## BiCoO3 (Cc, No. 9)
r2SCAN+U results
net magnetic moment: 0.00 μB/formula unit

## Ta2SiTe4 (P21/c)
r2SCAN+rVV10 results
net magnetic moment: 0.00 μB/formula unit

## TiMnRu2 (Fm-3m, No. 225)
r2SCAN results
net magnetic moment: 0.00 μB/formula unit

## WMoF6 (Fm-3m, No. 225)
r2SCAN results
net magnetic moment: 0.00 μB/formula unit

## CsZnVP6O18 (P1, No. 1)
r2SCAN+U results
net magnetic moment: 2.00 μB/formula unit

## Co3NiHf4 (Im-3m)
PBE results
remark: another spin order may be lower
net magnetic moment: 2.37 μB/formula unit

## PbTeO3 (Cc)
r2SCAN results
net magnetic moment: 0.00 μB/formula unit

## SrGaAlO4 (P1, No. 1)
r2SCAN results
net magnetic moment: 0.00 μB/formula unit

## Nb14WFe (Cmmm, No. 65)
r2SCAN results
net magnetic moment: 0.00 μB/formula unit

## Lu6Cr3Th11O40 (P-42m, No. 111)
r2SCAN results
net magnetic moment: 0.00 μB/formula unit

## O3-NaScO2 (R-3m)
r2SCAN results
net magnetic moment: 0.00 μB/formula unit

## Ba2IrPt2 (Cmce, No. 64)
r2SCAN results
remark: the magnetic order is undecided
net magnetic moment: 0.48 μB/formula unit

## AgCdVO4 (Cc, No. 9)
r2SCAN results
net magnetic moment: 0.00 μB/formula unit

## PdTeBr (P4_2/mmc, No. 131)
r2SCAN+rVV10 results
net magnetic moment: 0.00 μB/formula unit

## Zr2AuIn2 (I4/mmm)
r2SCAN results
net magnetic moment: 0.00 μB/formula unit

## LaPd2In (Fm-3m, No. 225)
PBE results
net magnetic moment: 0.00 μB/formula unit